Al<sub>3</sub>Mg in Pm-3m, #221; r2SCAN; unit cell volume (Z = 1) 68.72 Å³; volume per atom 17.18 Å³
ZnCd<sub>2</sub>Se<sub>2</sub>Te in P3m1, #156; LDA; unit cell volume (Z = 1) 166.3 Å³
RbSmCdSe3 in Cmcm; r2SCAN+rVV10; unit cell volume (Z = 4) 723.6 Å³
TiSnHfN<sub>3</sub> in P3m1, #156; PBE; unit cell volume (Z = 1) 81.72 Å³